## RbScO2 [P63/mmc]
r2SCAN results
conventional cell volume (8 atoms): 117.0 Å³

## Pt2Si [No. 189]
HSE06 results
conventional cell volume: 129.6 Å³
number of atoms in the cell: 9
volume per atom: 14.40 Å³